First-principles data

compound & symmetry & method & plasmonic quality −ε1/ε2 at 633 nm & sunlight absorbed by an opaque piece [%] & width of hyperbolic range [eV] & mean interband ε2 from 800 to 2500 nm \\
\hline
AgICl & C2/m & r2SCAN+rVV10 & 1.5 & 60 & 1.41 & 19 \\